## Sr2IrCuC (P4/mmm)
DFT-r2SCAN results
bulk resistivity × MFP, c direction: 8.155 10⁻¹⁶ Ω m²